Calculated properties

formula; space group; theory; result
Nb2CoIr; P4/mmm; HSE12s; cell volume V (4 atoms) 59.11 Å³
RhTa3; Pm-3m; optB88-vdW; "cell volume V 68.95 Å³; number of atoms in the cell 4; volume per atom 17.24 Å³"
CuHg3I3Te2; P1; r2SCAN+rVV10; cell volume V (Z = 1) 313.4 Å³
Br4In3K; R3m; r2SCAN+rVV10; "cell volume V (hexagonal axes) 782.4 Å³; number of atoms in the cell 24"